Computed values

DFT (r2SCAN) run on SmZn₅ in P6/mmm finished: Drude plasma frequency = 4.78 eV, root mean square (RMS) electron velocity on the Fermi surface = 6.94 ×10⁵ m/s, interconnect figure of merit ρλ = 15.7 ×10⁻¹⁶ Ω m², smallest principal plasma frequency = 4.53 eV, maximum plasma frequency = 5.25 eV, ρ × λ (best axis) = 13.8 ×10⁻¹⁶ Ω m²
hybrid DFT (HSE06) run on indium gallium zinc oxide in P2/m, complex formed by a W substitutional on In and a Sn substitutional on Ga (W_In–Sn_Ga), compositionally ordered alloy (remark: Sn_Ga–W_In(+4) can rearrange into a lower defect; Sn_Ga–W_In(+4) may not be converged; shallow levels aren't counted) finished: highest thermodynamically stable charge state = 4 e
DFT (r2SCAN) run on Sr₂PbZrO₆ in P2₁/c, at a temperature of 300 K finished: third-order force as a percentage of the second-order force for classical thermal displacements = 16, percent of heat-carrying phonon scattering due to four-phonon processes = 9, coherences' conductivity κ_C as a percentage of total lattice thermal conductivity = 12
r2SCAN+U run on ZnNiAlO₄ in C2/c finished: number of electrons in occupied 2p states per O atom = 5.2, normalized first moment of the occupied O 2p projected density of states about the VBM = -3.76 eV
hybrid DFT (HSE06) run on barium manganate(VI) in P2₁2₁2₁ finished: max. abs. magnetic moment per Mn atom (within atomic spheres) = 0.81 Bohr magnetons
DFT (r2SCAN) run on Ba2YTaO6 in I4/m finished: net magnetic moment μ = 0.00 Bohr magnetons per atom
hybrid DFT (HSE06) run on wurtzite GaN in P63mc, Ca on Ga's site next to Li on Ga's site finished: defect magnetic moment μ in the q = -2 state = 1 Bohr magnetons, defect magnetic moment μ in the q = -3 state = 0 Bohr magnetons
DFT (r2SCAN) run on Pd₈SnSb₂(100) surface in C2/m, t_film = 13.8 Å finished: average nearest-neighbor distance ⟨d_NN⟩ = 2.664 Å, film thickness measured between the outermost atomic centers = 12.34 Å, shortest interatomic contact = 2.600 Å